amorphous Si0.51Ca0.39B0.1O1.174N0.258 / r2SCAN+rVV10 (remark: a learned potential made the glass) / average bond length 2.016 Å / formation energy -2.757 eV/atom
orthorhombic Ir2Ni (Pnma), (0 0 1) facet, 7.9 Å film / LDA (remark: doubtful: it includes the strain energy of another functional's geometry) / surface energy per unit area 3.30 J/m^2